At the r²SCAN+rVV10 level, ScH2Br [R-3m] shows a monolayer electron affinity of 3.85 eV, a layer thickness between outermost atomic planes of 6.68 Å, a relaxation strain of the exfoliated layer of 0.0 %, a center-to-center distance between adjacent layers in the bulk of 9.96 Å and a shortest interlayer contact distance d_min of 3.85 Å.
At the r²SCAN+rVV10 level, CaZnAsI [#166] shows a monolayer electron affinity of 4.52 eV, a layer thickness between outermost atomic planes of 10.67 Å, a relaxation strain of the exfoliated layer of 0.0 %, a center-to-center distance between adjacent layers in the bulk of 14.17 Å and a shortest interlayer contact distance d_min of 4.26 Å.
According to r²SCAN+rVV10, CoTa₂S₆ [#12] has a monolayer electron affinity of 5.78 eV, a layer thickness between outermost atomic planes of 3.56 Å, a center-to-center distance between adjacent layers in the bulk of 5.91 Å and a shortest interlayer contact distance d_min of 3.33 Å.
According to r²SCAN+rVV10, AuSnF₆ [#2] has a monolayer electron affinity of 6.93 eV, a layer thickness between outermost atomic planes of 3.09 Å, a center-to-center distance between adjacent layers in the bulk of 4.00 Å and a shortest interlayer contact distance d_min of 2.66 Å.
According to r²SCAN+rVV10, MnTa2S6 [C2/m] has a monolayer electron affinity of 5.57 eV, a layer thickness between outermost atomic planes of 3.62 Å, a center-to-center distance between adjacent layers in the bulk of 5.96 Å and a shortest interlayer contact distance d_min of 3.42 Å.
At the r²SCAN+rVV10 level, indium monoselenide [#12] shows a monolayer electron affinity of 3.61 eV, a layer thickness between outermost atomic planes of 3.38 Å, a center-to-center distance between adjacent layers in the bulk of 4.42 Å and a shortest interlayer contact distance d_min of 3.47 Å.